First-principles data

Calculations on intermetallic Zr6AuSn (Pm-3) with GGA-PBEsol yield a volume of the unit cell (8 atoms) of 166.1 Å³.

Calculations on Cd4SSe3 (P3m1) with Stillinger-Weber (force field) yield a unit cell volume of 215.6 Å³ and a number of atoms in the cell of 8.

Calculations on Rb2GeClBr5 (I4mm) with r²SCAN yield a cell volume of 574.1 Å³ and a number of atoms in the cell of 18.

With r2SCAN+U, we obtain for the strontium copper oxide SrCuO2 (Cmcm) a conventional cell volume (Z = 4) of 228.3 Å³ and a volume per atom of 14.27 Å³.

Calculations on Ag4IBr3 (Pm-3m) with r2SCAN+rVV10 yield a unit cell volume of 197.8 Å³, a number of formula units Z of 1 and a volume per atom of 24.72 Å³.

Calculations on neodymium chromate(V) (NdCrO4) (I4_1/amd) with r²SCAN yield a cell volume V (Z = 4) of 343.9 Å³.

Calculations on the sodium cadmium chloride Na2CdCl4 (Pbam) with r²SCAN yield a unit cell volume of 329.7 Å³, a number of atoms in the cell of 14 and a volume per atom of 23.55 Å³.

With r²SCAN, we obtain for intermetallic Ta3W2Rh (P4/mmm) a volume of the unit cell (6 atoms) of 99.29 Å³.